With r²SCAN, we obtain for SrCa3Rh [P-1] a states at the Fermi level per eV per atom of its element (Sr 4d) of 0.72, a states at the Fermi level per eV per atom of its element (Ca 3d) of 0.41 and a states at the Fermi level per eV per atom of its element (Rh 4d) of 0.18.
Calculations on BiPd8P2 [C2/m] with r²SCAN yield a states at the Fermi level per eV per atom of its element (Pd 4d) of 0.27, a states at the Fermi level per eV per atom of its element (Bi 6s) of 0.079, a states at the Fermi level per eV per atom of its element (Bi 6p) of 0.53 and a states at the Fermi level per eV per atom of its element (P 3p) of 0.38.
With r²SCAN, we obtain for Ga3InMg [P21/c] a states at the Fermi level per eV per atom of its element (In 5s) of 0.10, a states at the Fermi level per eV per atom of its element (In 5p) of 0.30, a states at the Fermi level per eV per atom of its element (Ga 4s) of 0.071 and a states at the Fermi level per eV per atom of its element (Ga 4p) of 0.28.
With r²SCAN, we obtain for InRh2Y [P4/mmm] a states at the Fermi level per eV per atom of its element (Y 4d) of 0.44, a states at the Fermi level per eV per atom of its element (Rh 4d) of 0.54, a states at the Fermi level per eV per atom of its element (In 5s) of 0.025 and a states at the Fermi level per eV per atom of its element (In 5p) of 0.29.